First-principles data

## Co3GeSi (Cmcm)
LDA (VWN) results
density of states within about 0.2 eV of the Fermi level: 0.817 states/eV per atom
spin polarisation near the Fermi level: -13.68 %
largest spin moment on one atom: 0.424 μB